Q: What does r²SCAN with HSE06 band edges give for an Al_Sn center in tetragonal Be2SnGeP4 [I-4] (in the growth regime where the defect forms most readily)?
A: The E_form (EF at midgap) is 0.04 eV.

Q: What does r²SCAN with HSE06 band edges give for a Zn_Cu center in orthorhombic CuMgVO4 [Cmcm] (in the growth regime where the defect forms most readily) (remark: further charges may be stable)?
A: The E_form (EF at midgap) is 0.79 eV.